- BiAgOTe [P4/nmm]: r2SCAN volume of the unit cell 169.9 Å³, number of formula units Z 2
- ZrAl2NiN4 [R3m]: r2SCAN conventional cell volume (hexagonal axes, 24 atoms) 257.8 Å³
- ordered PbZr0.5Ti0.5O3 [I4/m]: PBEsol unit cell volume 259.6 Å³, number of atoms in the cell 20, volume per atom 12.98 Å³
- VZrHf2N4 [Cmmm]: PBEsol unit cell volume 173.8 Å³, number of atoms in the cell 16
- olivine-type ZnNa2Cl4: r2SCAN+rVV10 unit cell volume 679.3 Å³, number of formula units Z 4
- CrAgBaTe3 [P21/m]: r2SCAN+rVV10 unit cell volume (Z = 2) 345.1 Å³
- FeHgLi2F7 [Imma]: PBE+U volume of the unit cell (44 atoms) 561.0 Å³
- La4GeAs2 [I-42d]: r2SCAN+rVV10 volume of the conventional unit cell (Z = 4) 787.4 Å³, volume per atom 28.12 Å³